{"compound": "In3Co2Si", "space_group": "Fd-3m, #227", "method": "PBE", "magnetic moment [μB per formula unit]": 0.00}
{"compound": "NiNb2O6", "space_group": "P42/mnm", "method": "HSE06", "remark": "other calculations of this phase find no net moment", "magnetic moment [μB per formula unit]": 2.00}
{"compound": "CdMnSe2", "space_group": "R-3m, #166", "method": "HSE06", "remark": "another spin order may be lower", "magnetic moment [μB per formula unit]": 3.28}
{"compound": "Ti7C4O4", "space_group": "P3m1", "method": "r2SCAN+rVV10", "magnetic moment [μB per formula unit]": 0.00}
{"compound": "K3PtAs", "space_group": "Cmcm", "method": "r2SCAN+rVV10", "magnetic moment [μB per formula unit]": 0.00}
{"compound": "ZnBa2N2", "space_group": "I4/mmm, #139", "method": "r2SCAN", "magnetic moment [μB per formula unit]": 0.00}
{"compound": "CaHfTa2O8", "space_group": "P2", "method": "r2SCAN", "magnetic moment [μB per formula unit]": 0.00}
{"compound": "BeVSi", "space_group": "P6_3/mmc, #194", "method": "r2SCAN", "magnetic moment [μB per formula unit]": 0.00}
{"compound": "Mn3N2", "space_group": "R-3c, #167", "method": "PBEsol+SOC", "remark": "other calculations of this phase find no net moment", "magnetic moment [μB per formula unit]": 5.76}
{"compound": "VTi4Se8", "space_group": "C2/m, #12", "method": "PBEsol", "remark": "other calculations of this phase find no net moment", "magnetic moment [μB per formula unit]": 1.92}
{"compound": "BeCrCl4", "space_group": "I4/mcm", "method": "r2SCAN+U+rVV10", "magnetic moment [μB per formula unit]": 0.00}
{"compound": "LaAuSi", "space_group": "I-4m2", "method": "r2SCAN", "magnetic moment [μB per formula unit]": 0.00}
{"compound": "NiPd", "space_group": "P-3m1", "method": "LAK", "remark": "another spin order may be lower", "magnetic moment [μB per formula unit]": 1.11}
{"compound": "ZnMn2C", "space_group": "R-3m, #166", "method": "r2SCAN", "remark": "the magnetic order is undecided", "magnetic moment [μB per formula unit]": 4.97}
{"compound": "SrI2", "space_group": "P4_2/mnm, #136", "method": "r2SCAN", "magnetic moment [μB per formula unit]": 0.00}
{"compound": "SnMoBa2As4", "space_group": "Cm, #8", "method": "r2SCAN", "magnetic moment [μB per formula unit]": 0.00}